DFT results

- Ge₂Rh₂Y (I4/mmm): DFT (r2SCAN) total spin moment per formula unit 0.00 μB
- N₄Sc₂Zr₃ (P-3m1): DFT (r2SCAN) magnetic moment per formula unit 0.00 μB
- Po₂S₁₁Se₁₁W₁₂ (P31m): r²SCAN+D4 net magnetic moment 0.00 μB per formula unit
- AlB2-type B₂Cr (P6/mmm): DFT (r2SCAN) (remark: other calculations of this phase find no net moment) total spin moment per formula unit 2.02 μB
- ScMnGe (I4/mmm): DFT (LDA) (remark: another spin order may be lower) total spin moment 1.42 μB per formula unit
- GaO₃Sc (P6₃/mmc): hybrid DFT (HSE06) magnetic moment 0.00 μB per formula unit
- Ti3CoB2 (Pmm2): DFT (r2SCAN) magnetic moment 0.62 μB per formula unit
- CdNaRbSe₂ (P3m1): r²SCAN+rVV10 net moment 0.00 μB/formula unit
- MgNiFe4O8 (R3m): SCAN total magnetic moment 12.00 μB per formula unit
- O₆SnTi₂ (Pbcn): DFT (r2SCAN) magnetic moment 0.00 μB/formula unit
- NdTiTaO6 (Pna21): r²SCANh (remark: 4f moments left out) magnetic moment 0.00 μB/formula unit
- Na2CrCl2F2 (P-1): r²SCAN+U net magnetic moment 0.00 μB per formula unit
- beta-pyrochlore CsO₆Os₂: DFT (LDA) total magnetic moment 0.00 μB per formula unit
- KO₃Ru (R-3): hybrid DFT (HSE06) net moment 0.00 μB/formula unit
- MnCd4S5 (P3m1): DFT (r2SCAN) (remark: another spin order may be lower) total spin moment 5.0 μB/formula unit
- Cl₄MoO₂Zr (C2/m): r²SCAN+D4 magnetic moment 0.00 μB per formula unit